{"formula": "Ba₃Bi₀.₅Sb₀.₅N", "sg": "P6₃/mmc, No. 194", "case": "chemically disordered alloy", "xc": "HSE", "energy gap Eg from the VBM to the CB valley at k ≈ (0, 0, 0.21) [eV]": 1.54}
{"formula": "P-6m2 WN(10-10) on R-3m CaCN2(01-12)", "xc": "r2SCAN+rVV10", "closest atomic contact across the interface [Å]": 2.03, "interface dipole potential [eV]": 1.34}
{"formula": "YPbSn", "sg": "Cmcm, No. 63", "xc": "r²SCAN", "minimum Sn–Sn interatomic distance [Å]": 3.01, "minimum Pb–Pb interatomic distance [Å]": 3.15, "nearest-neighbour Y–Sn distance [Å]": 3.20}
{"formula": "Sc₂Ag₃Ge₃", "sg": "P4/mmm, No. 123", "xc": "r²SCAN", "ρ [g/cc]": 7.26, "energy relative to competing phases [meV per atom]": 232, "atomisation energy per atom [eV per atom]": 3.76, "total DOS at the Fermi energy [per eV per atom]": 0.39}
{"formula": "RbAlF₄(001) (P4/mbm)/TlAlF₄(001) (P4/mmm) interface", "xc": "r2SCAN+rVV10 with HSE06 band edges", "valence band offset (RbAlF₄ relative to TlAlF₄) [eV]": -2.23, "conduction band offset (RbAlF₄ relative to TlAlF₄) [eV]": 2.17}
{"formula": "RhAsSe", "sg": "P2₁3, No. 198", "xc": "HSE06 + spin-orbit coupling", "intrinsic σ/τ at 900 K [×10¹⁸ per Ω m s]": 0.0033}
{"formula": "wurtzite SiGe", "sg": "P63mc", "xc": "M08-HX", "theoretical lowest direct bandgap [eV]": 3.426}
{"formula": "MgPd5Cu4", "sg": "P4/mmm", "xc": "r²SCAN", "mean interband ε″ (800–2500 nm)": 26}